Calculated properties

Compound; Symmetry; Method; ΔHf [eV/atom]
Rb₂AsI₅; I4mm, no. 107; r2SCAN+rVV10; -0.94
Cr₂WRh₉; P3̄m1, no. 164; PET-OMat-S (machine-learned potential); -0.16
SnHg₄Se₂Te₃; R3m, no. 160; PBEsol; -0.13
Cs₂TiTe₃; Cmcm, no. 63; r2SCAN+rVV10; -1.15
RbCoFe₂Cl₈; P1̄, no. 2; r2SCAN+U+rVV10; -1.24
BaMgBO₃F; P6̄, no. 174; r2SCAN; -3.21
NiPtAs2; P-3m1; r2SCAN-L; -0.24
Heusler Mn2VAl; Fm-3m; PBEsol; -0.28